According to r2SCAN, monoclinic Na3PaNp2N6 (C2/m) has a spin splitting between the valence band edges of 0.39 eV and an opposite-spin CBM relative to the overall CBM of 0.49 eV.